DFT results

Compound	Space group	Functional	Total magnetic moment [μB per formula unit]
Co1 Ga2 Mn5	Amm2, orthorhombic	r2SCAN	11.86